First-principles data

| Formula | Symmetry | Method | Result |
|---|---|---|---|
| YAsSb | P4/nmm | r2SCAN | cell volume V 150.9 Å³; number of formula units Z 2; volume per atom 25.15 Å³ |
| CoLaSb2 | P4/nmm | r2SCAN | unit cell volume 197.7 Å³; number of atoms in the cell 8 |
| Zr3SnO8 | C2/m | rigid-ion Morse (force field) | cell volume V 302.2 Å³; number of atoms in the cell 24 |
| La2Mg3Cu9 | C222 | r2SCAN | unit cell volume 464.5 Å³; number of atoms in the cell 28 |
| ordered Sn0.25Ge0.75O2 | P-421m | r2SCAN | cell volume V (24 atoms) 239.5 Å³ |
| FeCl2·2H2O | Immm | HSE06+D3 | conventional cell volume (Z = 2) 211.5 Å³; volume per atom 11.75 Å³ |
| Ru5InAl4 | P4/mmm | PBEsol | unit-cell volume (10 atoms) 137.9 Å³; volume per atom 13.79 Å³ |
| CoCu3 | Cmmm | SevenNet-0 (machine-learned potential) | volume of the unit cell 93.01 Å³; number of formula units Z 2 |